Q: What does DFT (r2SCAN) give for Nb2CN (P3m1)?
A: The cell volume V is 55.50 Å³, the number of formula units Z is 1 and the volume per atom is 13.88 Å³.

Task: estimate the PET-MAD-S 1.6 (machine-learned potential) result for Ag2GaAlS4 (C2).
Answer: cell volume V 342.4 Å³, number of formula units Z 2 and volume per atom 21.40 Å³

Task: estimate the r2SCAN+rVV10 result for LaMgInTe4 (I-4).
Answer: cell volume V 468.0 Å³, number of formula units Z 2 and volume per atom 33.43 Å³

Q: What does HSE06+D3 give for HfSeS (R3m)?
A: The cell volume V (hexagonal axes) is 207.6 Å³ and the number of formula units Z is 3.

Task: estimate the BLYP result for In2Ir2YMg (P-3m1).
Answer: cell volume V (6 atoms) 127.7 Å³

Task: estimate the DFT (r2SCAN) result for Zr2Lu2O7 (C2/m).
Answer: cell volume V (22 atoms) 346.7 Å³

Q: What does PET-OMAD-S (machine-learned potential) give for K4ZnP2 (R-3m)?
A: The cell volume V (hexagonal axes, Z = 3) is 696.4 Å³.

Q: What does MACE-MPA-0 (machine-learned potential) give for TiPdNiSi (F-43m)?
A: The cell volume V (16 atoms) is 215.8 Å³.

Task: estimate the DFT (PBEsol) result for AlMo (Cmmm).
Answer: cell volume V (4 atoms) 59.82 Å³

Q: What does PET-OMat-S (machine-learned potential) give for SnHgTi2 (Pmmm)?
A: The cell volume V is 76.21 Å³ and the number of atoms in the cell is 4.

Task: estimate the r2SCAN+D4 result for Zn2AlGa3O8 (R-3m).
Answer: cell volume V (hexagonal axes, 42 atoms) 420.3 Å³

Q: What does DFT (r2SCAN) give for γ-Ni31Si12?
A: The cell volume V is 457.9 Å³ and the number of formula units Z is 1.

Q: What does rev-vdW-DF2 give for orthorhombic CuGeO3 (Pmma)?
A: The cell volume V (Z = 2) is 121.1 Å³ and the volume per atom is 12.11 Å³.

Task: estimate the SevenNet-0 (machine-learned potential) result for Ag9Li (P4/m).
Answer: cell volume V 177.3 Å³ and number of atoms in the cell 10

Q: What does r2SCAN+rVV10 give for CdHgS2 (P-4m2)?
A: The cell volume V is 101.2 Å³, the number of formula units Z is 1 and the volume per atom is 25.31 Å³.

Q: What does SevenNet-0 (machine-learned potential) give for Cu2Ni7La3 (C2/m)?
A: The cell volume V (24 atoms) is 374.7 Å³.

Q: What does MACE-MPA-0 (machine-learned potential) give for Al2PAs (R3m)?
A: The cell volume V (hexagonal axes) is 263.2 Å³ and the number of formula units Z is 3.

Q: What does DFT (PBEsol) give for GaNb3 (P42/n)?
A: The cell volume V is 548.8 Å³ and the number of atoms in the cell is 32.

Task: estimate the PET-OMat-S (machine-learned potential) result for Sn5ZrO3 (P31m).
Answer: cell volume V (9 atoms) 211.3 Å³

Q: What does r2SCAN-L give for Ta2K3AsS11 (Cc)?
A: The cell volume V is 1716 Å³ and the number of atoms in the cell is 68.

Task: estimate the PET-OMAD-S (machine-learned potential) result for AuCuBr6 (P-3).
Answer: cell volume V 626.5 Å³ and number of formula units Z 3

Q: What does BEEF-vdW give for Pt2TeSSe2 (C2/m) (remark: doubtful: it relaxed to a cell whose proportions differ from the given one's by over 8%)?
A: The cell volume V (24 atoms) is 610.4 Å³.

Task: estimate the PET-MAD-S 1.6 (machine-learned potential) result for SnSi2Ge3 (I-4m2).
Answer: cell volume V (Z = 2) 284.0 Å³

Q: What does DFT (r2SCAN) give for ZnCoBa2N (P4/mmm)?
A: The cell volume V (Z = 1) is 118.3 Å³.

Q: What does DFT (r2SCAN) give for IrCdSr2O6 (C2/m)?
A: The cell volume V (20 atoms) is 271.4 Å³ and the volume per atom is 13.57 Å³.

Task: estimate the SevenNet-l3i5 (machine-learned potential) result for Co2LaAs2 (I4/mmm).
Answer: cell volume V 174.1 Å³, number of atoms in the cell 10 and volume per atom 17.41 Å³

Q: What does DFT (PBEsol) give for Nb2Ta2CN3 (Cm)?
A: The cell volume V is 168.8 Å³ and the number of atoms in the cell is 16.

Q: What does PET-OMat-S (machine-learned potential) give for Sn4NiIr (R-3m)?
A: The cell volume V (hexagonal axes, 18 atoms) is 386.8 Å³ and the volume per atom is 21.49 Å³.

Task: estimate the r2SCAN+rVV10 result for silver copper sulfide (Cmcm).
Answer: cell volume V (12 atoms) 213.0 Å³ and volume per atom 17.75 Å³

Q: What does DFT (r2SCAN) give for RuMnSb (F-43m)?
A: The cell volume V (Z = 4) is 224.6 Å³ and the volume per atom is 18.72 Å³.

Q: What does PET-OMAD-S+D3(BJ) (machine-learned potential) give for InAuTi (F-43m)?
A: The cell volume V (Z = 4) is 236.4 Å³.

Task: estimate the MACE-MPA-0 (machine-learned potential) result for TiZrSiGe (Pm).
Answer: cell volume V 135.2 Å³, number of formula units Z 2 and volume per atom 16.90 Å³